Simulation summary

Q: What does r²SCAN with HSE06 band edges give for InAs (001) covered by NiAs (remark: this method failed a lab check: a barrier's change between two contacts on one III–V crystal; this method failed a lab check: a barrier's change between two nitrides or other such compounds on Si or Ge)?
A: The n-type SBH is -0.397 eV and the p-type SBH is 0.647 eV.

Task: estimate the r²SCAN+rVV10 result for C6H4IN3 [#14].
Answer: electron effective mass m* 2.30 m_0

Q: What does r²SCAN+rVV10 give for stannite Cu2HgSiTe4 [I-42m]?
A: The 298 K rms displacement ⟨u_c²⟩^(1/2) of tellurium atoms is 0.109 Å and the square root of the mean-square displacement (MSD) of Te along an axis normal to c at 298 K is 0.108 Å.

Task: estimate the HSE06 with spin-orbit coupling, on the junction's k-mesh result for LiSi2P3 [#36] (plane: (0 0 1), donors: 10, acceptors: 10, bias: 0.3, permittivity: 2.9).
Answer: computed energy gap E_g of the crystal forming the junction (spin-orbit interaction included) 2.11 eV

Q: What does HSE06 give for CrGeSbO6 [P42nm]?
A: The κ-weighted median phonon MFP (HSE06, BTE, 300 K) is 123.6 nm and the relative contribution of four-phonon processes to the scattering of heat-carrying modes at 300 K, from the Boltzmann transport equation with HSE06 is 2.1 %.

Task: estimate the PBEsol result for Cu2ZnGeTe2Se2 [P1].
Answer: maximum zone-centre vibrational frequency of the computational cell 236.5 cm-1 and energy relative to the composition-weighted average of Cu2ZnGeTe4 and Cu2ZnGeSe4 in their I-4 forms 10.09 meV per atom

Task: estimate the r²SCAN+U+rVV10 result for VO(H2PO2)2·H2O [C2/c].
Answer: effective mass of electrons normal to the (100) plane 6.5 m_0, electron effective mass m_e* along the c direction 29 m_0 and electron effective mass along [010] 39 m_0

Q: What does r2SCAN give for indium incorporated on the gold sublattice (In_{Au}) in YAuBi2 [#12] (substitution level 1/8)?
A: The average DOS within approximately ±0.4 eV of the Fermi level is 0.344 states/eV per atom.